Simulation summary

| crystal | space group | functional | unit cell volume [Å³] | number of atoms in the cell |
|---|---|---|---|---|
| rhodium monoboride (RhB) | P6_3/mmc | DFT-PBEsol | 39.86 | 4 |